Within DFT (PBEsol), Ag$_{3}$Al$_{4}$ (R3m) is found to have a unit cell volume (hexagonal axes) of 341.6 Å³ and a number of formula units Z of 3.

Within r2SCAN meta-GGA, CaMg$_{2}$Sb$_{2}$ (P-3m1) is found to have a cell volume of 142.3 Å³ and a number of formula units Z of 1.

Within SevenNet-0 (machine-learned potential), ScSn$_{2}$TaO$_{6}$ (Fm-3m) is found to have a conventional cell volume (Z = 4) of 547.3 Å³.

Mg$_{2}$PtHg (P6$_{3}$/mmc) was studied in DFT (PBEsol), where its unit cell volume (Z = 2) equals 154.9 Å³.

akimotoite (MgSiO3) (R-3) was studied in DFT (PBE), where its volume of the conventional unit cell (hexagonal axes, 30 atoms) equals 273.6 Å³ and its volume per atom equals 9.120 Å³.

NaAgLi$_{2}$S$_{2}$ (P-4m2) was studied in DFT (PBE), where its volume of the unit cell equals 113.6 Å³, its number of formula units Z equals 1 and its volume per atom equals 18.94 Å³.

altaite (PbTe) was studied in DFT (PBE), where its volume of the conventional unit cell (Z = 4) equals 281.6 Å³.

MoP3S2 (P-3m1) was studied in r²SCAN+rVV10, where its cell volume equals 234.6 Å³ and its number of atoms in the cell equals 12.